Simulation summary

r2SCAN gives V4Si2N (Pbam) an elastic constant (C44) of 126 GPa, an elastic constant (C55) of 145 GPa and an elastic constant (C66) of 176 GPa.